formula  space group  system  theory  remark  result
Sb<sub>2</sub>(SO<sub>4</sub>)<sub>3</sub>  P2<sub>1</sub>/c  Mg<sub>Sb</sub> center, 4e position (0.35, 0.06, 0.78), grown under conditions most conducive to this defect  r2SCAN with HSE06 band edges  further charges may be stable  formation energy (charge 0, Fermi level at VBM) 1.24 eV; formation energy (charge -1, Fermi level at VBM) 2.75 eV
RbSbSe<sub>2</sub>  P-1  -  r2SCAN+rVV10  -  second-order elastic constant C<sub>44</sub> 7.6 GPa; second-order elastic constant C<sub>55</sub> 9.6 GPa; second-order elastic constant C<sub>66</sub> 9.7 GPa; second-order elastic constant C<sub>14</sub> -0.1 GPa; second-order elastic constant C<sub>15</sub> 1.7 GPa; second-order elastic constant C<sub>16</sub> 2.3 GPa
Ti4C5  I4/m  -  MACE-MPA-0 (machine-learned potential)  -  lowest optical phonon frequency at Γ (imaginary shown as negative) 228.4 1/cm
Lu<sub>3</sub>BC<sub>3</sub>  Cmcm  -  r2SCAN  -  bare plasma frequency ω<sub>pl</sub> 2.08 eV; RMS Fermi velocity 4.64 ×10⁵ m/s; bulk resistivity × electron mean free path 54.3 ×10⁻¹⁶ Ω m²; lowest free-carrier plasma energy 2.04 eV; ħω_p (max) 2.12 eV; ρλ product along the best axis 53.1 ×10⁻¹⁶ Ω m²
C<sub>6</sub>H<sub>14</sub>O<sub>5</sub>  C2  external pressure of 4.5 GPa  DD-r2SCANH  -  theoretical E<sub>g</sub> 9.9 eV
a-Si<sub>0.86</sub>Ba<sub>0.14</sub>O<sub>x</sub>N<sub>y</sub> (N/(N+O) = 0.57)  -  -  r2SCAN with HSE06's shift  a learned potential made the glass  theoretical band gap energy by the Tauc method 4.660 eV; index of refraction at 633 nm 1.826
PrCuSn  P6<sub>3</sub>/mmc  -  HSE06  -  undoped Seebeck coefficient α at 300 K (scattering rate ∝ DOS) 11 uV/K; undoped Seebeck coefficient α at 600 K (scattering rate ∝ DOS) 19 uV/K; undoped Seebeck coefficient α at 900 K (scattering rate ∝ DOS) 23 uV/K
RbTlSn<sub>2</sub>Cl<sub>6</sub>  R3  -  PBEsol  -  lowest optical phonon frequency at Γ (imaginary shown as negative) 38.73 1/cm; ⟨ε<sub>∞</sub>⟩ 4.176; n<sub>avg</sub> (long-wavelength limit, mean over directions) 2.043
Ga<sub>4</sub>Sb<sub>2</sub>O<sub>9</sub>  Pbam  -  r2SCAN  -  modulus of rigidity (G) 59.2 GPa; modulus of elasticity 150 GPa; transverse contraction ratio 0.27; volumetric mass density 5.77 g/cm3; bulk modulus of elasticity 106 GPa; elastic anisotropy index Aᵁ 0.43
VMoMnGe  F-43m  -  SOGGA  not the ground state  volume 13 Å³/atom
TiWSi  Pnma  -  r2SCAN  -  incompressibility 208 GPa
orthorhombic Bi<sub>2</sub>SiO<sub>5</sub>  Cmc2<sub>1</sub>  Cl<sub>O</sub> center, 8b site (0.25, 0.49, 0.22)  r2SCAN with HSE06 band edges  further charges may be stable  (+/0) level relative to the valence band maximum 3.82 eV; (+/0) level's depth below the conduction band minimum 0.20 eV
LiBC  P6<sub>3</sub>/mmc  -  r2SCAN  -  B–C nearest-neighbor distance 1.58 Å; Li–B nearest-neighbor distance 2.36 Å
Pa-3 RuTe2(110) on P42/nmc ZrO2(100)  -  -  r2SCAN+rVV10 with HSE06 band edges  -  valence band step from ZrO<sub>2</sub> to RuTe<sub>2</sub> 3.01 eV; conduction band step from ZrO<sub>2</sub> to RuTe<sub>2</sub> -1.98 eV
TiFe<sub>6</sub>Ge<sub>6</sub>  P6/mmm  (10-10) surface, top layer TiFe<sub>2</sub>Ge<sub>2</sub>, then 2 Ge  r2SCAN  -  work function Φ 4.2 eV
Bi2WO6  Pca21  interstitial Bi  r2SCAN with HSE06 band edges  further charges may be stable  ZPL energy for electron capture by the +5 charge state 2.01 eV; relaxation energy E<sub>rel</sub> (electron capture, initial charge +5) 0.86 eV; average phonon energy ⟨ħω⟩ for electron trapping at a defect of charge +5 61 meV; emission FWHM at 300 K for electron capture in charge state +5 0.59 eV
Li<sub>2</sub>NpPuS<sub>4</sub>  P2/m  -  r2SCAN  -  Li–S nearest-neighbor distance 2.77 Å; Np–S nearest-neighbor distance 2.79 Å; Pu–S nearest-neighbor distance 2.79 Å
YAgSnS3  Pnma  -  r2SCAN  -  mean net atomic charge of Ag from Bader analysis 0.35 e; mean net atomic charge of Y from Bader analysis 2.03 e; mean net atomic charge of Sn from Bader analysis 1.00 e; mean net atomic charge of S from Bader analysis -1.13 e
Ca<sub>2</sub>BiF  P2<sub>1</sub>/c  -  r2SCAN+rVV10  -  ΔE<sub>f</sub> -2.3 eV/atom
V<sub>6</sub>MnGe  Pm-3  -  r2SCAN  -  unscreened free-carrier plasma energy ħω_p 3.08 eV; lowest plasmon energy 21.45 eV; plasmonic quality factor −ε<sub>1</sub>/ε<sub>2</sub> at 633 nm 0.21; fraction of incident sunlight absorbed by an opaque specimen 34 %; VLT (10 nm film) 16 %; average interband ε₂ between 800 and 2500 nm 69
Ba<sub>4</sub>SrAl<sub>5</sub>Ge  P-6m2  -  r2SCAN  -  bare plasma frequency ω<sub>pl</sub> 2.18 eV; RMS Fermi velocity 5.10 ×10⁵ m/s; bulk resistivity × electron mean free path 56.7 ×10⁻¹⁶ Ω m²; lowest free-carrier plasma energy 1.75 eV; ħω_p (max) 2.37 eV; ρλ product along the best axis 49.5 ×10⁻¹⁶ Ω m²
Zn<sub>2</sub>AlSbSe<sub>2</sub>  C222  -  G0W0 with spin-orbit coupling  -  theoretical E<sub>g</sub> 1.7 eV
Ba<sub>3</sub>SbBO<sub>3</sub>  P6<sub>3</sub>/mmc  -  r2SCAN+rVV10  -  average on-site harmonic force constant for barium 80 N/m; average on-site harmonic force constant for antimony 62 N/m; average on-site harmonic force constant for boron 568 N/m; average on-site harmonic force constant for oxygen 259 N/m
Sc<sub>5</sub>AsSe<sub>4</sub>  Immm  -  r2SCAN  -  electron–phonon mass-enhancement parameter λ 0.63; share of the total EPC constant due to the three lowest-frequency phonon branches 22 %; superconducting T<sub>c</sub> 3.1 K; anisotropic T<sub>c</sub> 3.5 K; superconducting transition temperature from the McMillan formula 3.4 K; Allen–Dynes T<sub>c</sub> 3.5 K